[r2SCAN+rVV10] amorphous AgTeSe (atomic ratio Ag:Te:Se = 6:87:7) (remark: a learned potential made the glass): vibrational entropy S_vib at 300 K = 6.22 k_B per atom, ZPE = 16.0 meV atom⁻¹
[PBEsol+DMFT] SrRuIrSe6 (P312): Sommerfeld coefficient γ = 9.216 mJ/(mol K²)
[PBEsol+DMFT] AgRh₃Ni₅ (Fmm2, orthorhombic): Sommerfeld coefficient γ = 87.417 mJ/(mol K²)
[DFT-r2SCAN] Sc₅Cu₄Ga (P4/mmm, tetragonal): E above hull = 10 meV atom⁻¹, E_coh = 4.21 eV per atom, density of states at the Fermi level = 0.67 per eV per atom, bare Sommerfeld coefficient = 15.7 mJ/(mol K²), density ρ = 5.27 g/cm^3
[DFT-r2SCAN] Sr6Ga2Bi (Immm): E above hull = 62 meV atom⁻¹, E_coh = 2.57 eV per atom, density of states at the Fermi level = 0.48 per eV per atom, bare Sommerfeld coefficient = 10.17 mJ/(mol K²), density ρ = 4.20 g/cm^3, E_form (SOC) = -0.486 eV per atom
[DFT-r2SCAN] Au7Zn2Ga2 (Imm2): E above hull = 61 meV atom⁻¹, E_coh = 3.08 eV per atom, density of states at the Fermi level = 0.28 per eV per atom, bare Sommerfeld coefficient = 7.3 mJ/(mol K²), density ρ = 14.78 g/cm^3, E_form (SOC) = -0.125 eV per atom
[PBEsol+DMFT] Mo (molybdenum): Sommerfeld coefficient γ = 1.529 mJ/(mol K²); vs experiment: Sommerfeld coefficient = 1.91 mJ/(mol K²) (bcc)
[DFT-r2SCAN] Ca₄Ni₂Zn₃ (C2/m, monoclinic): E above hull = 13 meV atom⁻¹, E_coh = 2.66 eV per atom, density of states at the Fermi level = 0.51 per eV per atom, bare Sommerfeld coefficient = 10.80 mJ/(mol K²), density ρ = 3.89 g/cm^3